Computed values

Compound  Space group  Theory  Remark  Result
Ag4O3  I4_1/amd  hybrid DFT (HSE06)  -  volume of the unit cell 454.7 Å³; number of formula units Z 4
Pb2ZrTiO6  Pmm2  DFT (r2SCAN)  -  volume of the unit cell (10 atoms) 138.2 Å³
Ta  Fd-3m  hybrid DFT (HSE06)  -  conventional cell volume 445.0 Å³; number of atoms in the cell 24
CuBr2  P2_1/c  r2SCAN+rVV10  -  volume of the conventional unit cell (6 atoms) 144.4 Å³
full-Heusler Co2CrAl  -  DFT (r2SCAN)  -  cell volume (Z = 4) 181.9 Å³; volume per atom 11.37 Å³
TiVSi4  C2/m  r2SCAN+rVV10  -  unit-cell volume 321.9 Å³; number of atoms in the cell 24; volume per atom 13.41 Å³
rock-salt HfN  Fm-3m  SCAN  -  volume of the conventional unit cell (Z = 4) 90.77 Å³
K3Sc2V3O12  Ia-3d  DFT (r2SCAN)  -  unit-cell volume 2202 Å³; number of formula units Z 8; volume per atom 13.76 Å³
L21 MgSnNi2  -  DFT (r2SCAN)  -  unit cell volume 228.1 Å³; number of formula units Z 4
SrCuYS3  Cmcm  DFT (PBEsol)  -  cell volume (Z = 4) 502.1 Å³; volume per atom 20.92 Å³
Li5Pt  P-62m  vdW-DF3-opt2  -  cell volume 90.19 Å³; number of formula units Z 1; volume per atom 15.03 Å³
Zr2Pt2Se7Te  P3m1  r2SCAN+rVV10  -  volume of the conventional unit cell (12 atoms) 288.9 Å³; volume per atom 24.08 Å³
CaNi5  P6/mmm  DFT (PBEsol)  -  volume of the conventional unit cell 78.90 Å³; number of atoms in the cell 6
Cs2HgSn3Se8  P2_12_12_1  revPBE  it relaxed far from the starting structure  unit cell volume 2441 Å³; number of atoms in the cell 56
BaNi2Rh  Pmmn  DFT (r2SCAN)  -  cell volume 165.5 Å³; number of formula units Z 2
PbCdSTe  Pmm2  DFT (PBEsol)  -  volume of the conventional unit cell 106.2 Å³; number of formula units Z 1